Simulation summary

formula  symmetry  case  theory  result
AgGa(S0.25Se0.75)2  I-42d  random alloy  r2SCAN  mean separation between nearest-neighbor silver and sulfur atoms 2.55 Å; mean separation between nearest-neighbor silver and selenium atoms 2.66 Å; mean separation between nearest-neighbor gallium and sulfur atoms 2.31 Å; mean separation between nearest-neighbor gallium and selenium atoms 2.42 Å
YV0.25Cr0.75O3  Pnma  random alloy  r²SCAN+U  mean separation between nearest-neighbor vanadium and oxygen atoms 2.01 Å; mean separation between nearest-neighbor chromium and oxygen atoms 1.99 Å
(Lu0.75Sc0.25)2Si2O7  C2/m  random alloy  r2SCAN  mean separation between nearest-neighbor lutetium and oxygen atoms 2.22 Å; mean separation between nearest-neighbor scandium and oxygen atoms 2.14 Å
Sc2GeSiO7  C2/m  random alloy  r2SCAN  mean separation between nearest-neighbor germanium and oxygen atoms 1.74 Å; mean separation between nearest-neighbor silicon and oxygen atoms 1.63 Å